Compound	Symmetry	Theory	Result
Nd₂Mn₃Sb₄S₁₂	P1̄	r2SCAN	elastic modulus c24 2.1 GPa; elastic modulus c25 -5.2 GPa; elastic modulus c26 -5.4 GPa; elastic modulus c34 2.4 GPa; elastic modulus c35 -4.9 GPa; elastic modulus c36 -3.0 GPa
MgFe₆Ga₆	Immm	r2SCAN	elastic modulus c11 238 GPa; elastic modulus c12 44.9 GPa; elastic modulus c13 84.3 GPa; elastic modulus c22 238 GPa; elastic modulus c23 39.2 GPa; elastic modulus c33 244 GPa
Co₅Ni₃	I4̄m2	r2SCAN	elastic modulus c11 294 GPa; elastic modulus c12 167 GPa; elastic modulus c13 194 GPa; elastic modulus c33 290 GPa; elastic modulus c44 171 GPa; elastic modulus c66 140 GPa
Y2SnS4	C2/m	r2SCAN+rVV10	elastic modulus c46 -1.4 GPa